Simulation summary

r2SCAN meta-GGA run on Ba2MgPt2Sn3 (space group Cm) finished: mean Bader basin volume V_Bader of Ba = 28.8 Å³, mean Bader basin volume V_Bader of Mg = 9.9 Å³, mean Bader basin volume V_Bader of Pt = 31.3 Å³, mean Bader basin volume V_Bader of Sn = 29.0 Å³
r²SCAN+U run on KMgNpCl6 (space group P-31c) finished: mean Bader basin volume V_Bader of K = 22.5 Å³, mean Bader basin volume V_Bader of Mg = 5.6 Å³, mean Bader basin volume V_Bader of Np = 21.6 Å³, mean Bader basin volume V_Bader of Cl = 35.9 Å³
r2SCAN meta-GGA run on GdIr2Si2 (space group P4/nmm) finished: mean Bader basin volume V_Bader of Gd = 16.1 Å³, mean Bader basin volume V_Bader of Ir = 23.3 Å³, mean Bader basin volume V_Bader of Si = 10.6 Å³
r2SCAN meta-GGA run on Rh3PtZn4 (space group P4/mmm) finished: mean Bader basin volume V_Bader of Rh = 16.1 Å³, mean Bader basin volume V_Bader of Pt = 18.2 Å³, mean Bader basin volume V_Bader of Zn = 10.3 Å³
r²SCAN+rVV10 run on AgGa2Se4 (space group P-42m) finished: mean Bader basin volume V_Bader of Ag = 22.7 Å³, mean Bader basin volume V_Bader of Ga = 14.3 Å³, mean Bader basin volume V_Bader of Se = 30.7 Å³
r2SCAN meta-GGA run on Sc2Co5B4 (space group Fmmm) finished: mean Bader basin volume V_Bader of Sc = 10.2 Å³, mean Bader basin volume V_Bader of Co = 11.6 Å³, mean Bader basin volume V_Bader of B = 8.8 Å³
r2SCAN meta-GGA run on La2Co15Al2 (space group R-3m) finished: mean Bader basin volume V_Bader of La = 19.2 Å³, mean Bader basin volume V_Bader of Co = 13.4 Å³, mean Bader basin volume V_Bader of Al = 7.4 Å³
r2SCAN meta-GGA run on Ir6Ga5Al (space group Immm) finished: mean Bader basin volume V_Bader of Ir = 18.7 Å³, mean Bader basin volume V_Bader of Ga = 9.7 Å³, mean Bader basin volume V_Bader of Al = 4.3 Å³